Q: What does r2SCAN give for sodium barium protactinium oxide (NaBaPaO₄) (Imma, no. 74)?
A: The hole effective mass along the a axis is 5.9 mₑ, the hole eff. mass (c direction) is 20 mₑ and the hole effective mass along b is 21 mₑ.

Q: What does r2SCAN give for Cs₂F₄O₂Ru (C2/m, no. 12)?
A: The hole effective mass along b is 17 mₑ and the hole effective mass along the a axis is 42 mₑ.